r2SCAN meta-GGA predicts that Mo2Al (I4/mmm) has a unit cell volume of 92.81 Å³ and a number of atoms in the cell of 6. r2SCAN meta-GGA predicts that La2ScZrP4 (P2/m) has a unit cell volume of 182.0 Å³, a number of atoms in the cell of 8 and a volume per atom of 22.75 Å³.